Simulation summary

[PET-OMat-S (machine-learned potential)] Ru2CoPdSi8 (R3m): unit-cell volume (hexagonal axes, Z = 3) = 534.2 Å³
[DFT (r2SCAN)] Mn5GeB2 (I4/mcm): cell volume = 342.7 Å³, number of formula units Z = 4
[DFT (r2SCAN)] CeFeSi (P4/nmm): unit cell volume (6 atoms) = 113.1 Å³
[DFT (r2SCAN)] Sc5Ru6Sn (Cmmm): unit cell volume (24 atoms) = 390.5 Å³, volume per atom = 16.27 Å³